Simulation summary

orthorhombic Ba$_2$F$_5$O$_8$Si$_2$Y$_3$ [Pba2, #32], electron transport
functional: r2SCAN+SOC
highest power factor over relaxation time (300 K): 3.1 ×10¹⁰ W/(m K² s)
highest power factor over relaxation time (600 K): 7.8 ×10¹⁰ W/(m K² s)
highest power factor over relaxation time (900 K): 11 ×10¹⁰ W/(m K² s)

triclinic In$_4$O$_{12}$Sn$_3$ [P1, #1], holes in the valence band
functional: HSE06+SOC
remark: The holes are so heavy that they may hop rather than move in bands, which the calculation assumes
highest power factor over relaxation time (300 K): 11 ×10¹⁰ W/(m K² s)
highest power factor over relaxation time (600 K): 12 ×10¹⁰ W/(m K² s)
highest power factor over relaxation time (900 K): 11 ×10¹⁰ W/(m K² s)

BaGa2Te4 [Cccm], electrons
functional: r2SCAN+SOC
remark: The undoped crystal's own electrons and holes change the coefficient by 10 μV/K or more up to 10¹⁸ per cm³ at 900 K, and the second set's often at heavier doping and lower temperature too. Those values hang on the gap, and on giving electrons and holes the same relaxation time. r2SCAN usually makes a gap too narrow. HSE06 gives these bands a gap of 0.95 eV
highest power factor over relaxation time (300 K): 2.1 ×10¹⁰ W/(m K² s)
highest power factor over relaxation time (600 K): 5.6 ×10¹⁰ W/(m K² s)
highest power factor over relaxation time (900 K): 10 ×10¹⁰ W/(m K² s)

tetragonal calcium hydride iodide [P4/nmm, #129], electron transport
functional: HSE06+SOC
highest power factor over relaxation time (with a coefficient of at least 100 microvolt per K, 900 K): 34 ×10¹⁰ W/(m K² s)

orthorhombic BiIO$_2$Sr [Cmcm, #63], holes in the valence band
functional: HSE06+SOC
highest power factor over relaxation time (300 K): 21 ×10¹⁰ W/(m K² s)
highest power factor over relaxation time (600 K): 33 ×10¹⁰ W/(m K² s)
highest power factor over relaxation time (900 K): 40 ×10¹⁰ W/(m K² s)

rhombohedral Se$_2$SmTl [R$\bar{3}$m, #166], electron transport
functional: HSE06
highest power factor over relaxation time (300 K): 25 ×10¹⁰ W/(m K² s)
highest power factor over relaxation time (600 K): 55 ×10¹⁰ W/(m K² s)
highest power factor over relaxation time (900 K): 86 ×10¹⁰ W/(m K² s)

P2O5 [Fdd2], holes
functional: HSE06+SOC
remark: The holes are so heavy that they may hop rather than move in bands, which the calculation assumes
highest power factor over relaxation time (300 K): 9.1 ×10¹⁰ W/(m K² s)
highest power factor over relaxation time (600 K): 11 ×10¹⁰ W/(m K² s)
highest power factor over relaxation time (900 K): 11 ×10¹⁰ W/(m K² s)

monoclinic Ag$_2$BaS$_2$Se$_2$Si [C2, #5], electron transport
functional: r2SCAN+SOC
highest power factor over relaxation time (300 K): 2.8 ×10¹⁰ W/(m K² s)
highest power factor over relaxation time (600 K): 9.5 ×10¹⁰ W/(m K² s)
highest power factor over relaxation time (900 K): 18 ×10¹⁰ W/(m K² s)

marcasite iron ditelluride, electron transport
functional: r2SCAN+SOC
remark: The undoped crystal's own electrons and holes change the coefficient by 10 μV/K or more up to 10¹⁹ per cm³ at 600 K and up to 10²⁰ at 900 K, and the second set's often at heavier doping and lower temperature too. Those values, of which some even have their sign reversed, hang on the gap, and on giving electrons and holes the same relaxation time. r2SCAN usually makes a gap too narrow
highest power factor over relaxation time (300 K): 21 ×10¹⁰ W/(m K² s)
highest power factor over relaxation time (600 K): 69 ×10¹⁰ W/(m K² s)
highest power factor over relaxation time (900 K): 100 ×10¹⁰ W/(m K² s)

zincblende magnesium sulfide, electron transport
functional: r2SCAN+SOC
highest power factor over relaxation time (with a coefficient of at least 100 microvolt per K, 300 K): 2.8 ×10¹⁰ W/(m K² s)
highest power factor over relaxation time (with a coefficient of at least 100 microvolt per K, 600 K): 26 ×10¹⁰ W/(m K² s)

tetragonal AgInMg$_2$S$_4$ [I$\bar{4}$2m, #121], electron transport
functional: HSE06+SOC
highest power factor over relaxation time (300 K): 2.0 ×10¹⁰ W/(m K² s)
highest power factor over relaxation time (600 K): 5.4 ×10¹⁰ W/(m K² s)
highest power factor over relaxation time (900 K): 9.7 ×10¹⁰ W/(m K² s)

monoclinic F$_2$O$_2$Sr$_2$ [C2/m, #12], holes in the valence band
functional: r2SCAN+SOC
highest power factor over relaxation time (300 K): 7.9 ×10¹⁰ W/(m K² s)
highest power factor over relaxation time (600 K): 14 ×10¹⁰ W/(m K² s)
highest power factor over relaxation time (900 K): 19 ×10¹⁰ W/(m K² s)

monoclinic BS$_3$Sn [P2$_1$/c, #14], electron transport
functional: r2SCAN+SOC
highest power factor over relaxation time (with a coefficient of at least 100 microvolt per K, 300 K): 10 ×10¹⁰ W/(m K² s)

tetragonal Ag$_2$O$_4$SiZn [I$\bar{4}$, #82], electron transport
functional: r2SCAN+SOC
remark: The undoped crystal's own electrons and holes change the coefficient by 10 μV/K or more up to 10¹⁸ per cm³ at 900 K, and the second set's often at heavier doping and lower temperature too. Those values hang on the gap, and on giving electrons and holes the same relaxation time. r2SCAN usually makes a gap too narrow. HSE06 gives these bands a gap of 2.06 eV
highest power factor over relaxation time (300 K): 2.4 ×10¹⁰ W/(m K² s)
highest power factor over relaxation time (600 K): 6.5 ×10¹⁰ W/(m K² s)
highest power factor over relaxation time (900 K): 12 ×10¹⁰ W/(m K² s)

monoclinic sodium tetrafluoroberyllate [P2$_1$/c, #14], holes in the valence band
functional: r2SCAN+SOC
remark: The holes are so heavy that they may hop rather than move in bands, which the calculation assumes
highest power factor over relaxation time (300 K): 3.8 ×10¹⁰ W/(m K² s)
highest power factor over relaxation time (600 K): 4.2 ×10¹⁰ W/(m K² s)
highest power factor over relaxation time (900 K): 4.0 ×10¹⁰ W/(m K² s)

rhombohedral silver hexafluoroarsenate [R$\bar{3}$, #148], electron transport
functional: HSE06+SOC
highest power factor over relaxation time (300 K): 3.3 ×10¹⁰ W/(m K² s)
highest power factor over relaxation time (600 K): 9.2 ×10¹⁰ W/(m K² s)
highest power factor over relaxation time (900 K): 17 ×10¹⁰ W/(m K² s)

monoclinic O$_5$Sr$_2$W [C2/c, #15], electron transport
functional: r2SCAN+SOC
highest power factor over relaxation time (with a coefficient of at least 100 microvolt per K, 300 K): 5.2 ×10¹⁰ W/(m K² s)

monoclinic F$_{12}$ThZr$_2$ [C2/m, #12], electron transport
functional: HSE06+SOC
highest power factor over relaxation time (300 K): 4.3 ×10¹⁰ W/(m K² s)
highest power factor over relaxation time (600 K): 4.7 ×10¹⁰ W/(m K² s)
highest power factor over relaxation time (900 K): 4.4 ×10¹⁰ W/(m K² s)

rhombohedral AsGaSZn [R3m, #160], holes in the valence band
functional: HSE06+SOC
highest power factor over relaxation time (with a coefficient of at least 100 microvolt per K, 300 K): 3.6 ×10¹⁰ W/(m K² s)
highest power factor over relaxation time (with a coefficient of at least 100 microvolt per K, 600 K): 18 ×10¹⁰ W/(m K² s)

monoclinic Al$_3$N$_4$Y [Cm, #8], holes in the valence band
functional: r2SCAN+SOC
highest power factor over relaxation time (300 K): 11 ×10¹⁰ W/(m K² s)
highest power factor over relaxation time (600 K): 19 ×10¹⁰ W/(m K² s)
highest power factor over relaxation time (900 K): 25 ×10¹⁰ W/(m K² s)

monoclinic indium(III) telluride [Cc, #9], electron transport
functional: r2SCAN+SOC
remark: The undoped crystal's own electrons and holes change the coefficient by 10 μV/K or more up to 10¹⁸ per cm³ at 900 K, and the second set's often at heavier doping and lower temperature too. Those values hang on the gap, and on giving electrons and holes the same relaxation time. r2SCAN usually makes a gap too narrow. HSE06 gives these bands a gap of 1.03 eV
highest power factor over relaxation time (300 K): 16 ×10¹⁰ W/(m K² s)
highest power factor over relaxation time (600 K): 39 ×10¹⁰ W/(m K² s)
highest power factor over relaxation time (900 K): 59 ×10¹⁰ W/(m K² s)

InSbS4 [P2/m], holes
functional: r2SCAN+SOC
remark: The undoped crystal's own electrons and holes change the coefficient by 10 μV/K or more up to 10¹⁸ per cm³ at 600 K and up to 10¹⁹ at 900 K, and the second set's often at heavier doping and lower temperature too. Those values, of which some even have their sign reversed, hang on the gap, and on giving electrons and holes the same relaxation time. r2SCAN usually makes a gap too narrow. HSE06 gives these bands a gap of 1.13 eV
highest power factor over relaxation time (300 K): 8.4 ×10¹⁰ W/(m K² s)
highest power factor over relaxation time (600 K): 21 ×10¹⁰ W/(m K² s)
highest power factor over relaxation time (900 K): 42 ×10¹⁰ W/(m K² s)

trigonal ordered Ge$_{0.5}$Si$_{0.5}$O$_2$ [P3$_1$21, #152], holes in the valence band
functional: HSE06+SOC
remark: The holes are so heavy that they may hop rather than move in bands, which the calculation assumes
highest power factor over relaxation time (300 K): 12 ×10¹⁰ W/(m K² s)
highest power factor over relaxation time (900 K): 12 ×10¹⁰ W/(m K² s)

monoclinic ordered RuAs$_{1.5}$P$_{0.5}$ [Pm, #6], holes in the valence band
functional: r2SCAN+SOC
remark: The undoped crystal's own electrons and holes change the coefficient by 10 μV/K or more up to 10¹⁸ per cm³ at 600 K and up to 10²⁰ at 900 K, and the second set's often at heavier doping and lower temperature too. Those values hang on the gap, and on giving electrons and holes the same relaxation time. r2SCAN usually makes a gap too narrow. HSE06 gives these bands a gap of 0.84 eV
highest power factor over relaxation time (300 K): 18 ×10¹⁰ W/(m K² s)
highest power factor over relaxation time (600 K): 60 ×10¹⁰ W/(m K² s)
highest power factor over relaxation time (900 K): 95 ×10¹⁰ W/(m K² s)